DFT results

Y2Se3 [C2/m]
functional: r2SCAN+rVV10
Pugh ratio (K/G): 1.51
longitudinal wave speed cL: 4.25 km/s
transverse speed of sound: 2.52 km/s
Debye-averaged speed of sound: 2.79 km/s
Debye temp.: 272 K
minimum lattice thermal conductivity κ_min: 0.55 W/(m·K)

InAu₂Bi [Pm, no. 6]
functional: r2SCAN
remark: doubtful: it relaxed to a cell whose proportions differ from the given one's by over 8%
E_form: -0.11 eV/atom

BiPtSbO6 [P-31c]
functional: r2SCAN shifted to the HSE06 gap
static refractive index n(0): 2.33
electronic part of the relative permittivity (εel): 5.44
index of refraction at 589 nm: 2.45
birefringence Δn at long wavelengths: 0.079
birefringence Δn at 589 nm: 0.083
constringence: 14

tetragonal barium tungstate, input structure in space group C2/c
functional: PBEsol
remark: doubtful: a label or description may not fit the structure that was computed
VRH shear modulus G: 25.18 GPa
Young's modulus (Voigt–Reuss–Hill average): 66.65 GPa
single-crystal elastic constant C11: 97.95 GPa
single-crystal elastic constant C12: 59.33 GPa
single-crystal elastic constant C13: 43.79 GPa

NbAu₂ (10-10) on top of Cs₂ZrCl₆ (111)
functional: r2SCAN+rVV10 with HSE06 band edges
remark: this method failed a lab check: a barrier's change between two metals on one substrate
n-type SBH: 0.39 eV
p-type SBH: 4.53 eV

LaNbO₄ (22-1) deposited on CaMg₂As₂ (10-11), coincidence cell 2
functional: r2SCAN+rVV10 with HSE06 band edges
valence band discontinuity ΔEv (positive if higher in the film): -3.90 eV
conduction band discontinuity ΔEc (positive if higher in the film): -0.477 eV

MnZnTi₂O₆ [R3, no. 146], neutral oxygen vacancy defect (site 2 of 2), calculated in a cell of 40 atoms
functional: r2SCAN
total magnetization of the cell: 20 μ_B
largest atomic spin magnetic moment: 4.242 μ_B

LiSr2NSe [P4/mmm]
functional: PBEsol+D3
remark: without LO-TO splitting
maximum zone-center phonon frequency (no LO-TO splitting): 571 cm⁻¹